Computed values

SG4 predicts that orthorhombic MoNi3 (space group Pmmm) has a cell volume (4 atoms) of 46.33 Å³ and a volume per atom of 11.58 Å³.